## LaY(BO3)2 [Pmc21]
r2SCAN results
D_calc: 4.80 g cm⁻³
energy relative to the most stable decomposition products: 13 meV atom⁻¹
E_coh per atom: 7.07 eV atom⁻¹

## Ba3AlS5 [I4/mcm]
HSE06 results
theoretical band gap: 0.0 eV

## CaLa2S2F4 [I4/mmm], holes
r²SCAN + spin-orbit coupling results
thermopower at 300 K for a doping level of 1e+18 cm⁻³: 540 μV K⁻¹
thermopower at 300 K for a doping level of 1e+19 cm⁻³: 343 μV K⁻¹
thermopower at 300 K for a doping level of 1e+20 cm⁻³: 166 μV K⁻¹
thermopower at 300 K for a doping level of 1e+21 cm⁻³: 78 μV K⁻¹

## NaBaOH [P4/nmm]
LDA results
remark: doubtful: it includes the strain energy of another functional's geometry
heat of formation: -1.5 eV atom⁻¹

## 18R-ZnS
HSE06 results
remark: doubtful: it includes the strain energy of another functional's geometry
heat of formation: -0.9 eV atom⁻¹
observed: ZnS (F-43m): formation enthalpy -205.98 kJ/mol (298 K, more stable of two crystalline forms)

## Cu2ZnGeSe2S2 [Pmn21]
HSE06 + spin-orbit coupling results
intrinsic Seebeck coefficient along the a axis at 900 K: -420 μV K⁻¹
Seebeck tensor component Sbb at 900 K without doping: -483 μV K⁻¹
undoped thermopower at 900 K with ∇T along c: -563 μV K⁻¹

## CaRuO4 [I41/a], +1% equibiaxial strain in (001), other strain components zero
vdW-DF-cx results
remark: doubtful: the gap is so narrow that the bands may be crossed or inverted
theoretical minimum vertical band gap: 0.224 eV

## TiNbNi2Zn2 [P-3m1], under 10 GPa
PBEsol results
wavenumber of the lowest-lying optical phonon at the Brillouin zone centre (negative if imaginary): 107.3 cm⁻¹

## SrZnOTe [P63mc], for T = 300 K
r2SCAN results
median phonon group velocity (heat-carrying modes, minimum-κ direction): 1.5 km/s
τ_median of heat carriers along the axis of smallest κ: 17 ps

## Na3CrNp2N6 [C2/m]
r2SCAN results
effective DOS Nv (T = 300 K): 6.7e+19 cm^-3
energy offset ΔE to the next same-spin valence band: 0.26 eV
energy distance to the opposite-spin VBM: 0.55 eV

## CaCd(SO4)2 [I-4m2]
r²SCAN+U, scaled to measurement results
Mn²⁺ luminescence energy from r2SCAN+U: 2.63 eV

## MnRh2O6 [P42/mnm]
r2SCAN results
Curie point temperature: 225 K
mean-field transition temperature TMF: 269 K
Curie-Weiss temperature θCW: 269 K
width of the magnon spectrum: 73 meV

## In2PaI4Cl2 [C2/m]
HSE06 results
theoretical direct gap Eg^dir: 2.94 eV

## Ta5NbC6 [C2/m], (10-1) surface plane, top layer Ta5NbC6, then Ta5NbC6
r2SCAN results
mean of the two principal surface stresses (tension positive): 4.7 N/m

## Te [P3121], [0001] axis strained uniaxially by -1.2%
HSE06 results
theoretical minimum vertical band gap: 1.209 eV
ΔE vs. the undeformed cell: 0.495 meV atom⁻¹
axial stress under uniaxial loading (tensile positive): -0.401 GPa
observed: unstrained Te (hexagonal, P3121): band gap 0.33 eV

## Cu3Ni4ZrO12 [Im-3]
r²SCAN+U results
saturation magnetisation μ_0M_s: 0.32 T
spin polarization P at the Fermi energy: 100 %